{"formula": "antifluorite beryllium carbide", "case": "under biaxial strain of +3% in the (001) plane", "xc": "DFT (LDA)", "computed band gap Eg [eV]": 0.73}
{"formula": "wurtz-stannite Li2CdSiS4", "experiment": "band gap = 3.76 eV (orthorhombic)", "xc": "an optimally tuned hybrid with spin-orbit coupling", "computed band gap Eg [eV]": 4.83}
{"formula": "RbCdSb (rubidium cadmium antimonide)", "sg": "P6_3/mmc", "xc": "HSEsol", "computed band gap Eg [eV]": 0.66}
{"formula": "RbI2 (rubidium iodide)", "sg": "P4/mmm", "xc": "hybrid DFT (HSE06)", "computed band gap Eg [eV]": 2.23}